Calculated properties

crystal, space group, theory, local magnetic moment on Mn excluding 4f moments [μ_B]
BaNdMn2O6, "P4/mmm, no. 123", r²SCAN+U, 3.11